Task: estimate the r²SCAN+rVV10 result for the (010) surface of C6H6CuN5 (Pmmn) (ending in 2 H (out of NH2) over C, H, C, N (out of NH2), CuC2N3, NH2, C, C, H, H, C, C and NH2).
Answer: direction-averaged surface stress (tensile positive) -0.2 N/m

Q: What does r²SCAN give for the Cr5P3U (10-1) surface (P2_1/m, No. 11) (U termination above 2 Cr)?
A: The direction-averaged surface stress (tensile positive) is -0.2 N/m.

Task: estimate the r²SCAN result for the (100) surface of Rh5Ge3 (Pbam) (ending in 2 Rh over Ge).
Answer: direction-averaged surface stress (tensile positive) 1.4 N/m

Q: What does r²SCAN give for the AlAu4Mg (11-2) surface (C2/m, No. 12) (AlAu4Mg termination above AlAu4Mg)?
A: The direction-averaged surface stress (tensile positive) is 2.6 N/m.

Task: estimate the r²SCAN result for the ilmenite-type zinc tin trioxide (0001) surface (R-3, No. 148) (Zn termination above 3 O).
Answer: direction-averaged surface stress (tensile positive) -2.0 N/m

Q: What does r²SCAN give for the Au2GaMgSr (112) surface (I-4m2, No. 119) (Au termination above SrMgGa)?
A: The direction-averaged surface stress (tensile positive) is 0.6 N/m.

Q: What does r²SCAN give for the monoclinic nickel diphosphide (20-1) surface (P termination above Ni)?
A: The direction-averaged surface stress (tensile positive) is -0.8 N/m.

Task: estimate the r²SCAN+rVV10 result for the As3SbTe6 (10-2) surface (P2_1/m, No. 11) (Te termination above SbTe).
Answer: direction-averaged surface stress (tensile positive) 0.2 N/m

Q: What does r²SCAN give for the ruthenium monosilicide (001) surface (Immm, No. 71) (Ru termination above 2 Si)?
A: The direction-averaged surface stress (tensile positive) is -0.4 N/m.

Task: estimate the r²SCAN result for the C2Cr3Mo2 (001) surface (C2/m, No. 12) (a half layer of Cr termination above Mo).
Answer: direction-averaged surface stress (tensile positive) 0.7 N/m

Q: What does r²SCAN give for the Ba4OSn2 (010) surface (P2_1/m, No. 11) (a half layer of Ba termination above Ba2Sn2O and 2 Ba)?
A: The direction-averaged surface stress (tensile positive) is 0.3 N/m.

Task: estimate the r²SCAN+rVV10 result for the MnSb2Sr (001) surface (P4/nmm, No. 129) (a half layer of Sb termination above Sr).
Answer: direction-averaged surface stress (tensile positive) 0.6 N/m

Task: estimate the r²SCAN result for the double perovskite CoIrLa2O6 (010) surface (a half layer of O termination above a half layer of O and La).
Answer: direction-averaged surface stress (tensile positive) -0.2 N/m

Q: What does r²SCAN+rVV10 give for the ordered SbTe0.5Se2.5 (100) surface (Cmcm, No. 63) (Sb2TeSe5 termination above Sb2TeSe5)?
A: The direction-averaged surface stress (tensile positive) is -0.5 N/m.

Task: estimate the r²SCAN result for the HoOs2Si2 (103) surface (I4/mmm, No. 139) (Os termination above Si).
Answer: direction-averaged surface stress (tensile positive) 0.5 N/m

Q: What does r²SCAN give for the (010) surface of DyMnB4 (Pbam) (ending in 2 B over Dy)?
A: The direction-averaged surface stress (tensile positive) is 0.8 N/m.